First-principles data

According to r2SCAN+D3(BJ)-ATM, TaGe in P-6m2 has a product of resistivity and electron mean free path in the ab plane of 11.72 10⁻¹⁶ Ω m² and a ρλ product along [001] of 12.86 10⁻¹⁶ Ω m².
At the r2SCAN+rVV10 level, Rb₃Ce₂YTe₆ in C2/m (temp. 300 K) shows a 50% thermal conductivity accumulation frequency at 100 nm grain size of 48 cm⁻¹ and a 90% thermal conductivity accumulation frequency at 100 nm grain size of 85 cm⁻¹.
According to hybrid DFT (HSE06), NiAu2CuSn2 in Immm (remark: without LO-TO splitting) has a highest-frequency Γ mode without LO–TO splitting of 188 cm⁻¹.
At the WC level, LaAuSe₂ in Pnnm ((010) plane strained biaxially by -4.5%) (remark: without LO-TO splitting) shows a highest-frequency Γ mode without LO–TO splitting of 229 cm⁻¹.
At the r2SCAN with HSE06 band edges level, the N(O) defect in LuTaO₄ in I4₁/a (remark: further charges may be stable) shows a ZPL energy for electron capture by the 0 charge state of 4.21 eV, an E_rel (e⁻ capture at q = 0) of 1.48 eV, a mean phonon energy ħω for electron capture at q = 0 of 50 meV, a classical electron capture barrier for charge state 0 of 1.26 eV, an emission maximum assuming radiative electron capture by a center of charge 0 of 2.73 eV and a photoluminescence linewidth at 300 K for recombination of a conduction-band electron with the defect in charge state 0 of 0.74 eV.
According to hybrid DFT (HSE06), Ba₉Nb₂O(CN₂)N₈ in P-1 has a calculated energy gap of 2.75 eV.
At the r2SCAN+rVV10 level, La₄AuTe₃ in Cmmm shows a crystal density of 7.15 g/cc, an energy above the convex hull of competing phases of 23 meV/atom, a cohesive energy Ec of 5.11 eV per atom and a density of states at the Fermi level of 0.71 per eV per atom.
At the DFT (r2SCAN) level, Zr₃Co₂Ge₄ in C2/m shows an average volume per atom of 16.4 Å^3/atom.
According to r2SCAN+rVV10, Pnma SrZrO3(001) on F-43m GaAs(110) has a work of separation W_sep of 1.25 J/m^2, a shortest film–substrate distance of 1.92 Å and an interfacial dipole of -1.36 eV.
According to DFT (r2SCAN), ZnGa₄ in Fmmm has a worst-axis resistivity scaling figure of merit ρ0 × λ of 6.71 ×10⁻¹⁶ Ω m².
At the DFT (r2SCAN) level, La₂Zn₄SnGe₃ in P-4m2 shows a formation energy of -0.47 eV per atom.
At the DFT (r2SCAN) level, wolframite-type InVO₄ (remark: elastically unstable) shows a second-order elastic constant C44 of 49.7 GPa, a second-order elastic constant C55 of 89.9 GPa, a second-order elastic constant C66 of 1.0 GPa, a second-order elastic constant C15 of -1.3 GPa, a second-order elastic constant C25 of -36.0 GPa and a second-order elastic constant C35 of 5.2 GPa.
At the DFT (r2SCAN) level, Sc₆IrSb₂ in P-62m shows an average volume per atom of 22.4 Å^3/atom.
At the r2SCAN with the coupling to phonons level, Sc₂InS in P6₃/mmc shows a γ (r2SCAN, with SOC correction if any) of 6.59 mJ/(mol K²).
At the DFT (r2SCAN) level, MgNiSn₂ in Cmcm shows a calculated energy gap of 0.00 eV.
At the DFT (r2SCAN) level, PtAuSb₄ in P2₁/c shows an average volume per atom of 24.2 Å^3/atom.